Calculated properties

Q: What does r2SCAN+rVV10 give for Mo3As5 (C2/m)?
A: The cell volume V (Z = 4) is 539.8 Å³.

Task: estimate the MACE-MPA-0 (machine-learned potential) result for AuBa<sub>2</sub>InO<sub>4</sub> (P4/mmm, tetragonal).
Answer: volume of the unit cell 153.1 Å³, number of atoms in the cell 8 and volume per atom 19.14 Å³